Task: estimate the r²SCAN result for Nb2CuO6 [C2].
Answer: electron mass (at 3° from the normal to the ab plane) 4.3 m_e, electron mass (at 3° from a) 18 m_e and electron mass (along b) 38 m_e

Task: estimate the r²SCAN result for ReCaBaN3 [P63/mmc].
Answer: electron mass (in the ab plane) 2.4 m_e and electron mass (along c) 1.9 m_e

Q: What does r²SCAN give for WTa2Ba4O12 [R3m]?
A: The electron mass (in the ab plane) is 1.1 m_e and the electron mass (along c) is 6.7 m_e.

Q: What does r²SCAN+rVV10 give for Pb2P2Se6 [P21/c]?
A: The electron mass (at 17° from the normal to the bc plane) is 0.36 m_e, the electron mass (at 17° from c) is 0.66 m_e and the electron mass (along b) is 1.1 m_e.

Task: estimate the r²SCAN+rVV10 result for CeRb2P2S7 [C2].
Answer: electron mass (along b) 8.1 m_e

Task: estimate the r²SCAN result for ErTb3Li4S8 [R-3m].
Answer: electron mass (in the ab plane) 0.49 m_e and electron mass (along c) 0.61 m_e

Q: What does r²SCAN give for MgPbF6 [R-3]?
A: The electron mass (in the ab plane) is 0.92 m_e and the electron mass (along c) is 0.80 m_e.

Task: estimate the r²SCAN result for Rb2Mg3CdF12 [R-3m].
Answer: electron mass (in the ab plane) 9.7 m_e and electron mass (along c) 12 m_e